First-principles data

According to r2SCAN, the TaPt3/germanium (111) interface has an interface energy of 0.78 J/m².
At the r2SCAN level, the rhodium/beryllium telluride (110) interface shows an interface energy of 0.57 J/m².